Computed values

* amorphous Si₀.₆₉Mg₀.₂₃B₀.₀₈O₁.₆₀₃N₀.₀₈₄: r2SCAN+rVV10 (remark: a learned potential made the glass; this method failed its lab check; its conductivities tend to be low) Allen-Feldman thermal conductivity (600 K) 1.11 W/(m K)
* amorphous 56SiO₂-25GeO₂-12ZnO-7TiO₂ (mol%): r2SCAN+rVV10 (remark: a learned potential made the glass; this method failed its lab check; its conductivities tend to be low) Allen-Feldman thermal conductivity (100 K) 0.388 W/(m K), Allen-Feldman thermal conductivity (150 K) 0.502 W/(m K), Allen-Feldman thermal conductivity (200 K) 0.575 W/(m K), Allen-Feldman thermal conductivity (250 K) 0.626 W/(m K), Allen-Feldman thermal conductivity (400 K) 0.717 W/(m K), Allen-Feldman thermal conductivity (500 K) 0.751 W/(m K)